First-principles data

When Sc6RuSe2 (P-62m) is calculated with GGA-PBEsol, the unit cell volume is 174.2 Å³, the number of atoms in the cell is 9 and the volume per atom is 19.35 Å³.
When TiRu5Al4 (P4/mmm) is calculated with GGA-PBEsol, the unit cell volume (Z = 1) is 133.9 Å³.
When VNb2CN2 (I4/mmm) is calculated with HISS, the unit cell volume is 122.2 Å³, the number of formula units Z is 2 and the volume per atom is 10.18 Å³.
When MgH4O2BrCl (Cm) is calculated with MACE-MPA-0 (machine-learned potential) (remark: doubtful), the unit cell volume (Z = 2) is 278.4 Å³.
We ran r²SCAN on RbKNaLiTe2 (Pmm2) and found that its unit cell volume is 204.0 Å³, its number of formula units Z is 1 and its volume per atom is 34.00 Å³.
We ran GGA-PBEsol on Ru3Pd3Al2Ga4 (C2/m) and found that its unit cell volume (24 atoms) is 329.5 Å³.
We ran r2SCAN+rVV10 on LaCrS3 (Pnma) and found that its unit cell volume is 393.4 Å³ and its number of atoms in the cell is 20.
We ran r²SCAN on TiNi2Zn (Fm-3m) and found that its unit cell volume (16 atoms) is 196.3 Å³.
When Mg3Cu3In (R-3m) is calculated with LDA, the unit cell volume (hexagonal axes) is 346.7 Å³ and the number of formula units Z is 3.
We ran r2SCAN+rVV10 on PbGeSe3 (P3m1) (remark: doubtful: it relaxed to a cell whose proportions differ from the given one's by over 8%) and found that its unit cell volume is 125.3 Å³, its number of atoms in the cell is 5 and its volume per atom is 25.06 Å³.
When cubic Cs2AgSbBr6 is calculated with GGA-PBE, the unit cell volume (Z = 4) is 1485 Å³ and the volume per atom is 37.12 Å³.
We ran SevenNet-0 (machine-learned potential) on HfZrO4 (Pc) and found that its unit cell volume (12 atoms) is 138.0 Å³ and its volume per atom is 11.50 Å³.
We ran r2SCAN+U on La3Bi5O12 (I213) and found that its unit cell volume (Z = 4) is 1414 Å³.
We ran GGA-PBEsol on HgMgSnSe2S2 (C2) and found that its unit cell volume is 373.3 Å³, its number of formula units Z is 2 and its volume per atom is 26.67 Å³.
When BaH2CdO2Cl2 (P3m1) is calculated with TPSS, the unit cell volume (8 atoms) is 147.5 Å³.
When Pd2Ga (Pnma) is calculated with rev-vdW-DF2, the unit cell volume is 177.0 Å³ and the number of atoms in the cell is 12.